Calculated properties

Within DFT-r2SCAN, Tb2OSeF2 (No. 176) is found to have a unit cell volume (36 atoms) of 578.9 Å³.
FeNiB2 (No. 119) was studied in MACE-MPA-0 (machine-learned potential), where its unit cell volume (16 atoms) equals 124.5 Å³.
Ag4TeSeS6 (Cm) was studied in DFT-PBEsol, where its conventional cell volume equals 492.7 Å³ and its number of formula units Z equals 2.
HfSnS4 (No. 12) was studied in DFT (LDA), where its unit cell volume (Z = 4) equals 506.3 Å³.
Within r2SCAN+U, KTl4Np3O12 (No. 139) is found to have a conventional cell volume of 673.6 Å³ and a number of formula units Z of 2.
CsHF (C2/m) was studied in DFT (LDA) (remark: doubtful: it relaxed to a cell whose proportions differ from the given one's by over 8%), where its cell volume V equals 241.7 Å³, its number of formula units Z equals 4 and its volume per atom equals 20.14 Å³.
zinc germanium diphosphide (ZnGeP2) (No. 31) was studied in DFT-r2SCAN, where its volume of the unit cell equals 160.4 Å³ and its number of formula units Z equals 2.
Within DFT-PBEsol, ordered Ta0.5Nb0.5Cr2 (No. 119) is found to have a unit cell volume of 161.7 Å³ and a number of atoms in the cell of 12.
Within r2SCAN+rVV10, Zr2PbC (P63/mmc) is found to have a cell volume (Z = 2) of 147.9 Å³.
Cs2SrTaO4F (Cmcm) was studied in DFT-r2SCAN, where its cell volume V (36 atoms) equals 764.3 Å³.
Within r2SCAN+D3(BJ), In2Al5GaSe4S4 (No. 8) is found to have a conventional cell volume (32 atoms) of 774.8 Å³ and a volume per atom of 24.21 Å³.
Within PET-OMat-S (machine-learned potential), Zn3MoO6 (No. 148) is found to have a cell volume V (hexagonal axes) of 688.1 Å³, a number of formula units Z of 6 and a volume per atom of 11.47 Å³.
Within DFT-r2SCAN, lithium tetrahydridoborate phase III is found to have a unit cell volume (Z = 4) of 200.2 Å³ and a volume per atom of 8.340 Å³.
Li2TaNbO6 (No. 38) was studied in SevenNet-0 (machine-learned potential), where its unit cell volume (20 atoms) equals 293.4 Å³.
Bi4AsTe4Br (No. 12) was studied in PBEsol+D3(BJ), where its unit cell volume (Z = 2) equals 620.0 Å³.
Within PET-MAD-S 1.6 (machine-learned potential), rock salt columbium carbide is found to have a cell volume V of 91.11 Å³ and a number of atoms in the cell of 8.